DFT results

We ran r2SCAN on AgRu3Y4 in P4/mmm and found that its hyperbolic spectral bandwidth Δ(ħω) is 0.00 eV and its average interband contribution to Im(ε) in the 800–2500 nm range is 34.
When Rh5IrZn6 in Cmmm is calculated with r2SCAN, the hyperbolic spectral bandwidth Δ(ħω) is 0.00 eV and the average interband contribution to Im(ε) in the 800–2500 nm range is 13.
When LaYCu2 in Amm2 is calculated with r2SCAN, the hyperbolic spectral bandwidth Δ(ħω) is 0.00 eV and the average interband contribution to Im(ε) in the 800–2500 nm range is 45.
We ran r2SCAN on Cu2Ni3Sc4 in C2/m and found that its hyperbolic spectral bandwidth Δ(ħω) is 0.00 eV and its average interband contribution to Im(ε) in the 800–2500 nm range is 33.
We ran r2SCAN on Ni2BaAs2 in C2/c and found that its hyperbolic spectral bandwidth Δ(ħω) is 0.00 eV and its average interband contribution to Im(ε) in the 800–2500 nm range is 29.
We ran r2SCAN on BiPd2Y in Pmmn and found that its hyperbolic spectral bandwidth Δ(ħω) is 0.00 eV and its average interband contribution to Im(ε) in the 800–2500 nm range is 36.
When Re2Sm in P63/mmc is calculated with r2SCAN, the hyperbolic spectral bandwidth Δ(ħω) is 0.00 eV and the average interband contribution to Im(ε) in the 800–2500 nm range is 65.
We ran r2SCAN on CuNi2Ba in R3m and found that its hyperbolic spectral bandwidth Δ(ħω) is 0.02 eV and its average interband contribution to Im(ε) in the 800–2500 nm range is 18.
We ran r2SCAN on Pt4Ni3Ti in I4/mmm and found that its hyperbolic spectral bandwidth Δ(ħω) is 0.00 eV and its average interband contribution to Im(ε) in the 800–2500 nm range is 62.
When NaAg3Cl6 in Cmmm is calculated with r2SCAN+rVV10, the hyperbolic spectral bandwidth Δ(ħω) is 0.56 eV and the average interband contribution to Im(ε) in the 800–2500 nm range is 8.0.
We ran r2SCAN on InSc4SbN2 in P-6m2 and found that its hyperbolic spectral bandwidth Δ(ħω) is 0.00 eV and its average interband contribution to Im(ε) in the 800–2500 nm range is 39.
When AlAu2Zr3 in P4/mmm is calculated with r2SCAN, the hyperbolic spectral bandwidth Δ(ħω) is 0.00 eV and the average interband contribution to Im(ε) in the 800–2500 nm range is 36.
We ran r2SCAN on Rh3MgSr2As4 in P-4m2 and found that its hyperbolic spectral bandwidth Δ(ħω) is 0.00 eV and its average interband contribution to Im(ε) in the 800–2500 nm range is 29.
We ran r2SCAN on Au4SrBa in P6/mmm and found that its hyperbolic spectral bandwidth Δ(ħω) is 0.00 eV and its average interband contribution to Im(ε) in the 800–2500 nm range is 12.
We ran r2SCAN on Sr2Ir4Ge3As in P-4m2 and found that its hyperbolic spectral bandwidth Δ(ħω) is 0.00 eV and its average interband contribution to Im(ε) in the 800–2500 nm range is 35.
When Pt5Sc4Y in P4/mmm is calculated with r2SCAN, the hyperbolic spectral bandwidth Δ(ħω) is 0.00 eV and the average interband contribution to Im(ε) in the 800–2500 nm range is 29.
When SnPd5Mg4 in P4/mmm is calculated with r2SCAN, the hyperbolic spectral bandwidth Δ(ħω) is 0.00 eV and the average interband contribution to Im(ε) in the 800–2500 nm range is 24.
We ran r2SCAN on RhMo3Nb4 in Pmmm and found that its hyperbolic spectral bandwidth Δ(ħω) is 0.00 eV and its average interband contribution to Im(ε) in the 800–2500 nm range is 61.
When ScZrAl2 in Pmma is calculated with r2SCAN, the hyperbolic spectral bandwidth Δ(ħω) is 0.00 eV and the average interband contribution to Im(ε) in the 800–2500 nm range is 31.
We ran r2SCAN on SnGa2La8 in C2/m and found that its hyperbolic spectral bandwidth Δ(ħω) is 0.00 eV and its average interband contribution to Im(ε) in the 800–2500 nm range is 50.
When Al2PdIr in P4/mmm is calculated with r2SCAN, the hyperbolic spectral bandwidth Δ(ħω) is 0.00 eV and the average interband contribution to Im(ε) in the 800–2500 nm range is 18.
When BaSrNiZn in R3m is calculated with r2SCAN+rVV10, the hyperbolic spectral bandwidth Δ(ħω) is 0.00 eV and the average interband contribution to Im(ε) in the 800–2500 nm range is 31.
We ran r2SCAN on LaMgPt in Pnma and found that its hyperbolic spectral bandwidth Δ(ħω) is 0.00 eV and its average interband contribution to Im(ε) in the 800–2500 nm range is 41.
We ran r2SCAN on Zr2Fe3Si in P63/mmc and found that its hyperbolic spectral bandwidth Δ(ħω) is 0.00 eV and its average interband contribution to Im(ε) in the 800–2500 nm range is 42.